First-principles data

tetragonal Al4Ti2Sc in I4/mmm, #139
functional: DFT-PBEsol
min. optical phonon freq. at Γ (imag. as negative): 127.3 1/cm
ρph(300 K) in the ab plane: 38.88 μΩ cm
ρc (phonon-limited, 300 K): 22.65 μΩ cm
electron-phonon coupling strength λ: 0.319
electron MFP at 300 K: 4.865 nm

monoclinic Ir2La3Si4 in C2/m, #12
functional: DFT (r2SCAN)
real part of the dielectric constant at a wavelength of 633 nm: 2.5
imaginary part of the relative permittivity at 633 nm: 13

TeO2 in Fdd2, Mn on Te's site, in the growth that favours it most
functional: r²SCAN with HSE06 band edges
formation energy at the VBM for charge state +3: 0.38 eV
formation energy at the VBM for charge state -1: 3.66 eV
formation energy at the VBM for charge state -2: 6.12 eV
formation energy at the VBM for charge state -3: 10.34 eV

tetragonal Pd5CuTi2 in I4/mmm, #139, -3.6% biaxial strain in the (001) plane, other dimensions held
functional: DFT (r2SCAN)
min. optical phonon freq. at Γ (imag. as negative): 94.22 1/cm

YPuBr5 in P21/m
functional: r²SCAN+rVV10
average volume per atom: 30 A^3/atom

zircon (ZrSiO4), nitrogen-nitrogen pair (N_O–N_O)
functional: hybrid DFT (HSE06)
remark: N_O–N_O(+4) may not be converged; the host may rearrange around N_O–N_O(+4); N_O(+5) can rearrange into a lower defect; N_O(+5) may not be converged; the host may rearrange around N_O(+5)
association energy for Fermi level at the valence band maximum (positive = bound): -2.70 eV

orthorhombic FeI3Cl4 in Imm2, #44
functional: r²SCAN+U+rVV10
nearest-neighbour bond length d(Fe–Cl): 2.18 Å
minimum I–I interatomic distance: 2.73 Å

ScZr2ZnN in P4/mmm
functional: DFT (r2SCAN)
formation enthalpy: -1.0 eV per atom

rhombohedral Bi2GeSe4 in R3m, #160
functional: HSE06+SOC
intrinsic carrier concentration at 300 K: 6.7e+18 per cm³
intrinsic carrier concentration at 600 K: 3e+19 per cm³
intrinsic carrier concentration at 900 K: 6.5e+19 per cm³

orthorhombic V3B4(011) slab in Immm, #71, half a layer of V termination above V and B
functional: DFT (r2SCAN)
vacuum work function: 3.8 eV

tetragonal CdHg2MgTe4 in I-42m, #121, indium incorporated on the cadmium sublattice (In_Cd)
functional: DD-RSH-CAM
E(0/+) - E_VBM: 1.42 eV
E_CBM - E(0/+): 0.00 eV

SrZnNi(PO4)2 in P-1
functional: r²SCAN+U
elastic constant C11: 200 GPa
elastic constant C12: 67.6 GPa
elastic constant C13: 67.4 GPa
elastic constant C22: 114 GPa
elastic constant C23: 62.6 GPa
elastic constant C33: 152 GPa

monoclinic MnAg3Br2F6 in C2/m, #12
functional: r²SCAN+U
PDOS(EF) of silver 4d orbitals per eV per atom of Ag: 0.79
PDOS(EF) of manganese 3d orbitals per eV per atom of Mn: 0.10
PDOS(EF) of bromine 4p orbitals per eV per atom of Br: 1.14
PDOS(EF) of fluorine 2p orbitals per eV per atom of F: 0.073

cubic GaRuV2 in F-43m, #216
functional: DFT (r2SCAN)
plasma frequency ωp: 2.65 eV
root-mean-square Fermi velocity: 3.39 ×10⁵ m/s
ρλ: 24.6 ×10⁻¹⁶ Ω m²
spin polarization P of the electric current: -9 %

monoclinic Co2Sr2O5 in Cm, #8
functional: r²SCAN+U
remark: has imaginary modes
softest phonon mode frequency (negative if unstable): -59 1/cm
maximum phonon frequency: 783 1/cm
frequency of the uppermost LO branch as q → 0: 783 1/cm

usovite (Al2MgCaBa2F14), (310) surface plane, 3 F termination above 2 F
functional: DFT (r2SCAN)
E − E_VBM of occupied surface states: 1.19 eV
depth of empty surface states below the conduction band minimum: 0.39 eV
mean in-plane tensile surface stress: 1.1 N/m

K4GaNbN4 in Pban
functional: DFT-PBEsol
formation enthalpy: -0.4 eV per atom

monoclinic ZrAuRbS3 in P21/m, #11
functional: r²SCAN+SOC
valence-band spin splitting: 0.00 meV
valence-band spin-splitting strength αv: 0.00 eV Å
SOC-induced conduction-band spin splitting: 0.00 meV
spin-splitting parameter α of the conduction band: 0.00 eV Å

trigonal VMg2I6 in P-31m, #162, 2D sheet, 1 layer
functional: r²SCAN+D3(BJ)
cleavage energy: 0.2 J m⁻²

Ca6In2O in Fm-3m
functional: HSE03
remark: without LO-TO splitting
top zone-centre optical mode: 285 1/cm

ZnAl2SnN4 in Pm
functional: GW (G0W0 from r²SCAN)
calculated Eg (direct): 2.395 eV

orthorhombic InBa2Si in Amm2, #38
functional: DFT (r2SCAN)
log-log slope of magnetic moment versus volume: -0.85
bulk modulus: 28.6 GPa

alpha-alumina in R-3c, #167, yttrium incorporated on the aluminum sublattice (Y_Al)
functional: DD-RSH-CAM
luminescence band width at 300 K for capture of an electron by the defect with charge +1: 0.96 eV

rhombohedral HfSn2SiO6 in R3, #146
functional: GW (G0W0 from HSE06)
calculated width of the largest electronic gap close to EF: 3.872 eV
calculated HOMO-LUMO energy gap ΔEHL: 3.872 eV

MgHfAu4 in C2/m
functional: DFT (r2SCAN)
electronic density of states at the Fermi level N(EF): 0.30 per eV per atom

orthorhombic ScSeCl in Pmmn, #59
functional: r²SCAN+rVV10 shifted to the HSE06 gap
calculated energy difference ΔE (absorption onset minus band gap): 0.51 eV
direct absorption edge (α = 10 μm⁻¹): 3.32 eV
direct absorption coefficient at 589 nm: 0.00 per μm
ideal solar cell efficiency η (thickness L = 0.5 μm, direct absorption): 6.3 %

rhombohedral IrMn3Zr2 in R-3m, #166
functional: DFT (r2SCAN)
average volume per atom: 16 A^3/atom

tetragonal In3TlSe4 in I422, #97
functional: DFT (r2SCAN)
formation enthalpy: -0.6 eV per atom

monoclinic GaAuSr3 in C2/m, #12
functional: DFT (r2SCAN)
average Sr Bader charge: 1.06 e
average Au Bader charge: -1.80 e
average Ga Bader charge: -1.39 e

MgGeF4 in C2
functional: r²SCAN and r²SCAN+rVV10
static k value: 6

rhombohedral Li3VO4·6H2O in R3, #146
functional: DFT (r2SCAN)
Pugh ratio (K/G): 3.02
P-wave velocity VP: 5.96 km s⁻¹
transverse speed of sound: 2.86 km s⁻¹
average speed of sound: 3.21 km s⁻¹
Debye temperature: 463 K
amorphous limit of the lattice thermal conductivity: 1.5 W m-1 K-1

trigonal CoNiSrF6 in P-31c, #163
functional: r²SCAN+U
average volume per atom: 14 A^3/atom